Simulation summary

GGA-PBEsol predicts that Hg$_{2}$ZnCo$_{3}$Zr$_{3}$ [Amm2, orthorhombic] has a mean separation ⟨d⟩ between mercury and its 12 closest neighbors of 2.944 Å.